At the r2SCAN meta-GGA level, Tc6IrSi [P-6m2] shows a cell volume of 111.4 Å³ and a number of atoms in the cell of 8.

At the DFT (PBE) level, alpha-quartz SiO2 [P3121] shows a cell volume (Z = 3) of 120.9 Å³.